Computed values

r²SCAN gives Li_Ge in tetragonal ZrGeO4 (space group I41/a) (1 of 10 replaced) a M_tot per cell of 3 μB and a largest atomic spin magnetic moment of 0.519 μB.